Computed values

- C$_{13}$H$_{10}$N$_2$O$_6$ in P-1, No. 2: r²SCAN+rVV10 formation energy -0.21 eV per atom
- barium lanthanum oxide (BaLa$_3$O$_3$) in P4/nmm, No. 129: r2SCAN formation energy -2.58 eV per atom